Simulation summary

GeNb3S6 in P63/mcm by r2SCAN with spin–orbit coupling (remark: The undoped crystal's own electrons and holes change the coefficient by 10 μV/K or more up to 10²¹ per cm³ at 300 K, up to 10²¹ at 600 K and up to 10²¹ at 900 K, and the second set's often at heavier doping and lower temperature too. Those values hang on the overlap, and on giving electrons and holes the same relaxation time. r2SCAN can close a real gap. HSE06 gives these bands no gap) => intrinsic Seebeck coefficient at 300 K 13 μV K⁻¹, intrinsic Seebeck coefficient at 600 K 26 μV K⁻¹, intrinsic Seebeck coefficient at 900 K 38 μV K⁻¹
TlDySe2 in R-3m by hybrid DFT (HSE06) => intrinsic c-axis thermopower at 900 K 795 μV K⁻¹
LaCuS2 in P21/c by r2SCAN with spin–orbit coupling => intrinsic Seebeck coefficient at 900 K -57 μV K⁻¹
KCuZrSe3 in Cmcm by HSE06 with spin–orbit coupling => a-axis Seebeck coefficient αa (undoped, T = 600 K) -37 μV K⁻¹, a-axis Seebeck coefficient αa (undoped, T = 900 K) -69 μV K⁻¹, intrinsic c-axis thermopower at 600 K 832 μV K⁻¹, intrinsic c-axis thermopower at 900 K 608 μV K⁻¹
SrMg3Si2 in C2/m by HSE06 with spin–orbit coupling => intrinsic thermopower along the most conductive direction at 300 K 8 μV K⁻¹, intrinsic thermopower along the most conductive direction at 600 K 19 μV K⁻¹, intrinsic thermopower along the most conductive direction at 900 K 30 μV K⁻¹, undoped Seebeck coefficient along the second-best conducting direction at 300 K 14 μV K⁻¹, undoped Seebeck coefficient along the second-best conducting direction at 600 K 27 μV K⁻¹, undoped Seebeck coefficient along the second-best conducting direction at 900 K 42 μV K⁻¹
CsGa3 in I-4m2 by HSE06 with spin–orbit coupling => intrinsic Seebeck coefficient at 300 K 144 μV K⁻¹, intrinsic Seebeck coefficient at 600 K 93 μV K⁻¹, intrinsic Seebeck coefficient at 900 K 53 μV K⁻¹
BaAg2SiSe4 in I222 by HSE06 with spin–orbit coupling => intrinsic Seebeck coefficient at 600 K -239 μV K⁻¹, intrinsic Seebeck coefficient at 900 K -147 μV K⁻¹
YWC2 in Pnma by r2SCAN with spin–orbit coupling (remark: The undoped crystal's own electrons and holes change the coefficient by 10 μV/K or more up to 10²¹ per cm³ at 300 K, up to 10²¹ at 600 K and up to 10²¹ at 900 K, and the second set's often at heavier doping and lower temperature too. Those values, of which some even have their sign reversed, hang on the overlap, and on giving electrons and holes the same relaxation time. r2SCAN can close a real gap. HSE06 gives these bands no gap) => Seebeck coefficient Sb of the undoped material at 300 K 4 μV K⁻¹, Seebeck coefficient Sb of the undoped material at 900 K 9 μV K⁻¹